DFT results

formula, symmetry, system, method, remark, result, measured
Cs(O2)4, Immm, -, r2SCAN+rVV10, -, net magnetic moment μ 0.00 μB per atom, -
hexagonal LiI, -, (10-10)-oriented surface, r2SCAN+rVV10, -, surface ionization potential 6.80 eV, LiI (Fm-3m): surface ionisation energy 7.3 eV (photoemission threshold)
Nb6C5 on Si(100), -, -, r2SCAN with HSE06 band edges, this method failed its lab check, n-type Schottky barrier height 0.35 eV; p-type Schottky barrier height 0.77 eV, -
Sr2PbSn, Amm2, -, DFT (r2SCAN), -, average volume per atom 35.7 A^3/atom, -
Tl2B2S5, Cmcm, -, hybrid DFT (HSE06), -, theoretical E_gap 2.88 eV, -
Mg5Rh4Ag, P4/mmm, -, DFT (r2SCAN), -, Vzz at the Ag nucleus -5.66 ×10²¹ V/m²; Ag quadrupolar asymmetry parameter ηQ 0.00, -
CsSnF2Br, Cm, +0.75% uniaxial strain along [010], DFT (PBEsol), -, lowest q = 0 optical phonon frequency ν_opt (minus sign if imaginary) 45.89 1/cm; direction-averaged optical dielectric constant 3.270; long-wavelength refractive index n∞ averaged over polarisation directions 1.808, -
Sc4Ge3, I-43d, -, hybrid DFT (HSE06), -, theoretical E_gap 0.00 eV, -
CaPtGeH, P4/nmm, -, SCAN, doubtful: it includes the strain energy of another functional's geometry, formation enthalpy -0.79 eV per atom, -
Ca3Au8In, R3m, -, DFT (r2SCAN), -, real permittivity ε′ at 633 nm -9.4; dielectric loss factor ε″ at 633 nm wavelength 10, -
Sr2CaPt9, R-3m, -, DFT (r2SCAN), -, ρλ product along the least favorable axis 35.1 ×10⁻¹⁶ Ω m², -
TiPtPd2, P4/mmm, -, hybrid DFT (HSE06), -, lowest q = 0 optical phonon frequency ν_opt (minus sign if imaginary) 118.1 1/cm, -
CsInO, Cmce, -, r2SCAN+rVV10, -, In 5s PDOS at EF (states/eV/In atom) 0.013; In 5p PDOS at EF (states/eV/In atom) 0.030; O 2p PDOS at EF (states/eV/O atom) 0.012, -
Sr5Ca4MgTe10, R-3m, -, "Meep, on r2SCAN with the gap of HSE06", a lower bound, WGP extinction ratio at 248 nm 66.1 dB, -
Ba5SrIn3, P63/mcm, -, DFT (r2SCAN), -, magnitude of the In quadrupole coupling constant 51.1 MHz; max. NQR freq. (In) 8.08 MHz, -
Hf4RuAg3, P4/mmm, -, revTPSS, -, average volume per atom 18.4 A^3/atom, -
Ti4GeSe8, R-3m, -, DFT (r2SCAN), -, occupation n_3d per Ti atom 2.7; occupied Ti 3d band centre relative to EF -2.96 eV; occupation n_4s per Ge atom 1.8; occupied Ge 4s band centre relative to EF -7.75 eV; occupation n_4p per Ge atom 1.8; occupation n_4p per Se atom 4.5, -
MgZn3S4, P-43m, -, DFT (r2SCAN), -, crystal density 3.56 g/cc; energy relative to the most stable decomposition products 19 meV per atom; E_coh per atom 3.38 eV per atom, -
CeNiIn4, Cmcm, -, DFT (r2SCAN), -, maximum sphere-projected spin moment 1.04 μB, -
Rb2AuAs, Cmcm, -, "r2SCAN, of the electrons alone, at long wavelengths", -, birefringence magnitude 0.627; optical index n 2.473, -
TaSe3, P21/m, -, optB86b-vdW, -, exfoliation energy 28.2 meV Å⁻², -
CoFe3V2O10, P1, -, r2SCAN+U, -, bulk elastic modulus 185 GPa, -
SiAsH, R3m, -, rev-vdW-DF2, -, formation enthalpy 0.02 eV per atom, -
Hf2ZrN, Cmmm, -, hybrid DFT (HSE06), -, formation enthalpy -0.99 eV per atom, -
Mg3NpN4, I4/mmm, -, DFT (r2SCAN), -, mh* (ab plane) 6.8 m0; hole effective mass along [001] 0.74 m0, -
Li2MnSnS4, Pna21, at 300 K, DFT (r2SCAN), -, "κL,a 4.7 W/m·K; b-axis lattice thermal conductivity 5.5 W/m·K; lattice thermal conductivity κl in the c direction 7.3 W/m·K", -
C18H32MnN2O8P2, P-1, -, r2SCAN+rVV10 and HSE06, -, band center of the strongest IR absorption 2735 1/cm; integrated molar absorption coefficient of the strongest IR band 7499 km/mol; sum of infrared (IR) band intensities 23448 km/mol; highest longitudinal-optic (LO) polar mode frequency 3532 1/cm, -
NaPtBr5, C2/c, -, r2SCAN+rVV10, -, theoretical E_gap 0.32 eV, -
CaZn2Ti8O19, P1, -, DFT (r2SCAN), -, occupation n_3d per Zn atom 9.9; band center ε_3d − E_VBM of occupied Zn states -4.09 eV; occupation n_3d per Ti atom 1.9; band center ε_3d − E_VBM of occupied Ti states -3.18 eV; occupation n_2p per O atom 5.0; band center ε_2p − E_VBM of occupied O states -2.37 eV, -
DyZn12, I4/mmm, "(110)-oriented surface, half a layer of Zn termination above 2 Zn and 2 Zn", DFT (r2SCAN), -, vertical relaxation of surface zinc (negative towards the centre of the slab) -0.04 angstrom, -
K2NiBr5, I4mm, -, hybrid DFT (HSE06), -, net magnetic moment μ 0.12 μB per atom, -
Ca2RhC2, P-3m1, -, DFT (r2SCAN), "metallic, and in good metals electrons carry most of the heat", B/G 2.62; compressional wave velocity 5.58 km s⁻¹; transverse wave speed cT 2.81 km s⁻¹; mean sound velocity vm 3.15 km s⁻¹; T_Debye 356 K; lower limit of lattice thermal conductivity 0.90 W/m·K, -